Simulation summary

With DFT (r2SCAN), we obtain for Ru3V2Ca (P4/mmm, No. 123) a wavelength at the reflectance minimum of 740 nm and a reflectance at the dip minimum of 58 %. Calculations on ZnCuCa4 (P4/mmm, No. 123) with DFT (r2SCAN) yield a wavelength at the reflectance minimum of 440 nm and a reflectance at the dip minimum of 41 %.